Calculated properties

K3NdHo2Te6 (space group C2/m, no. 12) was studied in DFT-HSE06 (remark: 4f levels left out), where its theoretical band gap Eg equals 1.9 eV. Mg2FeO4 (space group Cmmm) (spins parallel) was studied in DFT-r2SCAN, where its theoretical band gap Eg equals 0.0 eV. Within DFT-HSE06, Y2CdCl8 (space group C2/m) is found to have a theoretical band gap Eg of 5.0 eV. Ba3N2 (space group R-3c) was studied in DFT-HSE06, where its theoretical band gap Eg equals 0.9 eV.